{"formula": "orthorhombic Fe₂RbS₃", "sg": "Cmcm", "xc": "DFT (r2SCAN)", "vib. free energy (50 K) [meV per atom]": 36, "vib. free energy (100 K) [meV per atom]": 31, "vib. free energy (200 K) [meV per atom]": 11, "vib. free energy (298 K) [meV per atom]": -19, "vib. free energy (600 K) [meV per atom]": -153, "vib. free energy (1000 K) [meV per atom]": -389}
{"formula": "Li2SrTa2O7", "sg": "Cmcm", "xc": "DFT (r2SCAN)", "vib. free energy (50 K) [meV per atom]": 64, "vib. free energy (100 K) [meV per atom]": 63, "vib. free energy (200 K) [meV per atom]": 54, "vib. free energy (298 K) [meV per atom]": 36, "vib. free energy (600 K) [meV per atom]": -52, "vib. free energy (1000 K) [meV per atom]": -226}